Crystal & Space group & System & Functional & Result \\
\hline
GaAu$_{5}$Mg$_{4}$ & No. 123 & - & r²SCAN & shortest Au–Ga distance 2.81 angstrom; shortest Mg–Au distance 2.82 angstrom \\
(100)-oriented CaBiO$_{5}$P surface & No. 2 & top layer BiO$_{2}$, then O, from the bulk band edges & HSE06 & surface ionization potential (IP) 6.47 eV \\
L12 IrMn$_{3}$ & - & - & r²SCAN & Ir local moment 0.14 μ_B \\
Al$_{2}$EuSe$_{4}$ & No. 66 & at T = 600 K & r2SCAN+rVV10 & κ$_{lat}$ 1.2 W m-1 K-1; lattice thermal conductivity without isotope scattering 1.2 W m-1 K-1; phonon thermal conductivity for a grain size of 100 nm 1.0 W m-1 K-1; phonon thermal diffusivity 0.80 mm²/s; C$_{V}$ 1.56 MJ/(m³ K); heat-capacity-weighted anharmonic linewidth (% of frequency) 3.3 \\